Computed values

## ZrSbSe in Immm
MACE-MPA-0 (machine-learned potential) results
minimum optical phonon frequency ω_min at the Γ point (imaginary modes negative): 70.37 cm^-1

## Y2MgVO6 in R-3, No. 148
r²SCAN+U results
in-plane electron effective mass m*_ab: 7.8 m_e
electron effective mass m_e* along the c direction: 3.6 m_e

## Sc3AsS2 in C2/m
DFT (r2SCAN) results
magnetic moment per atom: 0.0 μB/atom

## CuAu-ordered InAlAs2 in P-4m2
HSE06 + spin-orbit coupling results
intrinsic Seebeck coefficient at 900 K with DOS scattering: -798 μV/K

## Th2MnAl3(11-22) in P63/mmc, No. 194
DFT (r2SCAN) results
surface energy: 1.4 J m⁻²

## ordered Mg0.25Zn0.75O in Pmn21, No. 31, Tm_Zn defect, 4b (0.25, 0.33, 0.5)
hybrid DFT (HSE06) results
remark: 4f levels left out
trap level E_t − E_v (+1/0): 3.15 eV
trap depth E_c − E_t (+1/0): 0.06 eV

## CaLaAl3O7 in P21, No. 4
DFT (r2SCAN) results
electron effective mass m*: 0.56 m_e

## CrRh3Ir6 in P21/m, No. 11
DFT (r2SCAN) results
Fermi-level DOS projected onto Cr 3d orbitals (per eV per Cr atom): 0.79
Fermi-level DOS projected onto Rh 4d orbitals (per eV per Rh atom): 0.97
Fermi-level DOS projected onto Ir 5d orbitals (per eV per Ir atom): 0.80

## MgPt3Zn2 in P4/mmm, No. 123
DFT (r2SCAN) results
hyperbolic window width: 0.00 eV
average interband ε₂ between 800 and 2500 nm: 21

## Sc6SbSe4 in Cmcm, No. 63
DFT-PBEsol results
average volume per atom: 21 A^3/atom

## LaYCoCu in Amm2, No. 38
DFT (r2SCAN) results
electric field gradient (EFG) V_zz at lanthanum nuclei: -4.85 ×10²¹ V/m²
La quadrupolar asymmetry parameter η_Q: 0.10
magnitude of the La quadrupole coupling constant: 24.2 MHz
highest-frequency La NQR line: 5.17 MHz
electric field gradient (EFG) V_zz at yttrium nuclei: 0.48 ×10²¹ V/m²
Y quadrupolar asymmetry parameter η_Q: 0.88

## Cs2ZnZrSe4 in Fddd, No. 70
DFT (r2SCAN) results
D_calc: 2.97 g/cm^3
cohesive energy: 3.65 eV/atom

## BiCuGe2O6 in C2/c, No. 15
DFT (r2SCAN) results
bismuth 6s occupation number per atom: 1.8
bismuth 6s band centre (filled states only, valence band top at zero): -9.66 eV
bismuth 6p occupation number per atom: 1.2
bismuth 6p band centre (filled states only, valence band top at zero): -5.57 eV
copper 3d occupation number per atom: 9.7
copper 3d band centre (filled states only, valence band top at zero): -0.61 eV

## TlZnRuF6 in Imma
DFT (r2SCAN) results
⟨q_Bader⟩(Tl): 0.92 e
⟨q_Bader⟩(Zn): 1.54 e
⟨q_Bader⟩(Ru): 1.81 e
⟨q_Bader⟩(F): -0.71 e

## Ca2Pd4As3 in I-4m2, No. 119
DFT (r2SCAN) results
small-sphere absorption in water over the 400–700 nm range: 22 μm²/μm³
small-sphere absorption in water over the 700–1350 nm range: 7.8 μm²/μm³

## Sr2GdCu3O7 in Pmmm, No. 47
DFT (r2SCAN) results
largest site-resolved magnetic moment: 6.88 Bohr magnetons
net magnetization: 0.00 T
absolute value of the spin polarization at E_F: 0.00 %
lowest energy among non-FM spin configurations, referenced to FM: -43 meV per magnetic atom